We ran r2SCAN on CuHg2AlSe2S2 (Fmm2, No. 42) and found that its electron effective mass is 0.07 m0.

When a neutral Nb vacancy in Sr2Nb2O7 (Cmc21) (Nb-rich) is calculated with r2SCAN, the formation energy E_f is 13.5 eV.

When C14H16N4S2Si (P-1, No. 2) is calculated with r²SCAN with spin–orbit coupling, the r2SCAN band gap with spin-orbit coupling is 2.66 eV.

We ran PET-OMat-S (machine-learned potential) on the WMo2Cr(110) surface (P4mm, No. 99) (6.5 Å film) and found that its surface energy is 2.9 J/m2.

We ran r2SCAN on NiSi2 deposited on Si (111), with Be segregated at the interface and found that its interface energy E_int is 0.31 J/m2.

We ran r²SCAN with spin–orbit coupling on electrons in K2AgVS4 (Fddd) (remark: The undoped crystal's own electrons and holes change the coefficient by 10 μV/K or more up to 10¹⁸ per cm³ at 900 K, and the second set's often at heavier doping and lower temperature too. Those values hang on the gap, and on giving electrons and holes the same relaxation time. r2SCAN usually makes a gap too narrow; The electrons are so heavy that they may hop rather than move in bands, which the calculation assumes) and found that its S at carrier concentration 1e+18 cm⁻³ and T = 600 K is -795 uV/K, its S at carrier concentration 1e+19 cm⁻³ and T = 600 K is -596 uV/K, its S at carrier concentration 1e+20 cm⁻³ and T = 600 K is -399 uV/K and its S at carrier concentration 1e+21 cm⁻³ and T = 600 K is -208 uV/K.

We ran PBEsol on Cu3AgNb4O12 (P1) and found that its calculated Eg^dir is 0.847 eV.

We ran r²SCAN with spin–orbit coupling on Cs2LiVS4 (Fddd, No. 70) and found that its Sb (undoped, 900 K) is 150 uV/K.

We ran r²SCAN with HSE06 band edges on an O interstitial (O(i)) in scheelite-type YVO4 (I41/a, No. 88) and found that its 0–0 transition energy for hole capture starting from charge state -2 is 2.57 eV, its lattice reorganization energy λ (h⁺ capture, initial q = -2) is 1.29 eV, its mean phonon energy ħω for hole capture at q = -2 is 35 meV, its lower bound on the electron–phonon coupling strength (Huang–Rhys S) for hole capture at defect charge -2 is 36.4, its classical hole capture barrier (q = -2) is 0.32 eV and its emission maximum assuming radiative hole capture by a center of charge -2 is 1.28 eV.

We ran r2SCAN on the rock-salt TbN(100) surface (TbN termination above TbN) and found that its Tb surface-atom displacement along the outward normal, referenced to the slab center is -0.07 Å and its N surface-atom displacement along the outward normal, referenced to the slab center is -0.12 Å.

When InP (-1.5% biaxial strain in the (110) plane) is calculated with LDA, the E(ε) − E(0) is 4.754 meV/atom and the half-trace of the in-plane stress tensor (compression negative) is -2.046 GPa.

We ran r2SCAN on Sc3Au2Al (P4/mmm, No. 123) and found that its ρ × λ (worst axis) is 23.2 ×10⁻¹⁶ Ω m².

When YSnGe2 (P4/mmm, No. 123) is calculated with r2SCAN, the plasma frequency ωp is 7.51 eV, the rms Fermi velocity ⟨v_F²⟩^(1/2) is 10.1 ×10⁵ m/s, the bulk resistivity × electron mean free path is 9.34 ×10⁻¹⁶ Ω m², the minimum plasma frequency is 7.15 eV, the Drude plasma energy (maximum over directions) is 7.68 eV and the ρ0λ along the best axis is 8.85 ×10⁻¹⁶ Ω m².

We ran PBEsol on InAl6P4Sb3 (Cm, No. 8) and found that its atomic volume is 24 Å^3/atom.

We ran r2SCAN on the TbNiGe3(001) surface (Cmmm, No. 65) (NiGe2 termination above TbGe) and found that its E_vac − EF is 5.1 eV.

We ran r2SCAN on AgMnTe2 (Cm, No. 8) and found that its atomic volume is 27 Å^3/atom.